{"compound": "HfSi6C2Ge5", "space_group": "R3m", "method": "N12", "cell volume (hexagonal axes) [Å³]": 764.4, "number of formula units Z": 3}
{"compound": "Au2 Hg1 Si1 Te4", "space_group": "I-42m", "method": "GGA-PBEsol", "volume of the unit cell [Å³]": 483.8, "number of atoms in the cell": 16}
{"compound": "A15 Mo3Ge", "space_group": "Pm-3n", "method": "PET-MAD-S 1.6 (machine-learned potential)", "cell volume V [Å³]": 120.6, "number of formula units Z": 2}
{"compound": "Sn3 Te4 Zn1", "space_group": "R-3m", "method": "PET-MAD-S 1.6 (machine-learned potential)", "volume of the conventional unit cell (hexagonal axes, Z = 3) [Å³]": 719.0}
{"compound": "BiSn", "space_group": "Fm-3m", "method": "GGA-PBE", "cell volume (Z = 4) [Å³]": 258.5, "volume per atom [Å³]": 32.32}
{"compound": "MgSiO3 post-perovskite", "space_group": "Cmcm", "method": "MS0", "cell volume V [Å³]": 162.8, "number of atoms in the cell": 20}
{"compound": "Na4Li7Cu3SnTe9", "space_group": "C2221", "method": "HSEsol", "unit cell volume (Z = 4) [Å³]": 2357, "volume per atom [Å³]": 24.55}
{"compound": "Al1 La2 O6 Ru1", "space_group": "R-3", "method": "r²SCAN", "unit cell volume (hexagonal axes) [Å³]": 350.6, "number of formula units Z": 3}
{"compound": "HfNb2B2C", "space_group": "Cmmm", "method": "r²SCAN", "cell volume V (12 atoms) [Å³]": 143.5, "volume per atom [Å³]": 11.96}
{"compound": "P4 Se3 Te1 Y8", "space_group": "Imm2", "method": "r²SCAN", "conventional cell volume [Å³]": 775.9, "number of formula units Z": 2, "volume per atom [Å³]": 24.25}
{"compound": "Au1 Cu3 Sn6", "space_group": "R-3m", "method": "HISS", "conventional cell volume (hexagonal axes) [Å³]": 645.0, "number of formula units Z": 3}
{"compound": "Al4 Bi1 P3", "space_group": "Amm2", "method": "PET-OMAD-S (machine-learned potential)", "unit cell volume [Å³]": 364.7, "number of atoms in the cell": 16, "volume per atom [Å³]": 22.80}
{"compound": "Si4 Ti1 Zr1", "space_group": "Pmma", "method": "r²SCAN+D3(BJ)", "volume of the unit cell [Å³]": 181.9, "number of atoms in the cell": 12}
{"compound": "SnC3Si6", "space_group": "Cm", "method": "GGA-PBEsol", "volume of the unit cell (Z = 2) [Å³]": 300.0}
{"compound": "NaLi3Pt2", "space_group": "P-6m2", "method": "r²SCAN+rVV10", "volume of the unit cell [Å³]": 87.84, "number of atoms in the cell": 6}
{"compound": "Ca1 Ir1 Y2", "space_group": "Pnma", "method": "r²SCAN", "volume of the unit cell (16 atoms) [Å³]": 441.1, "volume per atom [Å³]": 27.57}